Simulation summary

At the r²SCAN level, tetragonal NaAlSe2 (I-42d, No. 122) shows a density of 3.30 g/cm³, an energy above competing phases of -61 meV/atom and a cohesive energy of 3.66 eV/atom.
At the r²SCAN level, rhombohedral LuOF (R-3m, No. 166) shows a density of 9.39 g/cm³, an energy above competing phases of 18 meV/atom and a cohesive energy of 6.81 eV/atom.